Calculated properties

With r²SCAN, we obtain for Cs$_{2}$Pt(NO$_{3}$)$_{5}$ [P3$_{2}$21, no. 154] a magnetic moment of 0.04 μ_B/atom.
Calculations on ordered Nb$_{0.8}$Ta$_{0.2}$C [I4/m, no. 87] with PBEsol+DMFT yield a maximum long-time d-shell magnetic moment in the paramagnetic phase of 0.000 μ_B, a largest equal-time local magnetic moment of any d shell of 1.653 μ_B and a mass enhancement m*/m of 1.046.
Calculations on ScHfN2 [P63/mmc] with GAM yield a volume per atom of 11.8 Å³ per atom.
With r²SCAN, we obtain for stillwellite-type SrBPO$_{5}$ an energy above the ground-state hull of 0.0 meV/atom, a cohesive energy (E$_{coh}$) of 6.10 eV atom⁻¹ and a crystallographic density D$_{x}$ of 3.75 g/cm³. When it is measured, the density is 3.699 g/cm³ (trigonal, X-ray density).
With r²SCAN, we obtain for Rh$_{5}$Co [P4/mmm, no. 123] (-3% [001] uniaxial strain, lateral dimensions fixed) a N(E) within ~0.4 eV of E$_{F}$ of 1.185 states/eV per atom and a maximum spin magnetic moment on a single atom of 2.034 μ_B.
With HISS+SOC, we obtain for CaNiSn$_{3}$ [I4mm, no. 107] a computed VBM–CBM gap of 0.00 eV.
With r²SCAN, we obtain for Mg$_{2}$Mn$_{2}$SnSb [P4mm, no. 99] a crystallographic density D$_{x}$ of 5.27 g/cm³, a formation energy ΔE$_{cp}$ relative to the most competing phases of 28 meV/atom, a cohesive energy (E$_{coh}$) of 2.86 eV atom⁻¹ and a N(E$_{F}$) of 0.19 per eV per atom.
With r²SCAN, we obtain for MgZr$_{2}$Pd$_{2}$ [P4$_{2}$/mnm, no. 136] a B$_{0}$ of 122 GPa.
With r²SCAN, we obtain for Pd$_{4}$CuSn [C2/m, no. 12] an unscreened Drude plasma energy of 6.17 eV, a lowest of the three principal unscreened plasma energies of 5.64 eV, a plasmonic FOM (−Re ε/Im ε) at 633 nm of 0.54, a total solar absorptance of an opaque surface of 33 %, a T$_{vis}$ of a 10 nm film of 31 % and a width of the photon-energy range with hyperbolic dispersion of 0.00 eV.
With HSE, we obtain for Al on Ga's site next to C on Ga's site in wurtzite GaN [P63mc] a (2+/+) defect level above the top of the valence band of 0.20 eV and a (2+/+) defect level below the bottom of the conduction band of 3.00 eV.
Calculations on LaZn$_{3}$P$_{3}$ [Pnma, no. 62] with r²SCAN yield a ΔH$_{f}$ of -0.76 eV atom⁻¹.
With GGA-PBEsol, we obtain for HgPbS$_{2}$ [P-4m2, no. 115] (pressure: 0.5 GPa) a lowest optical phonon frequency at Γ (imaginary shown as negative) of 12.03 cm^-1.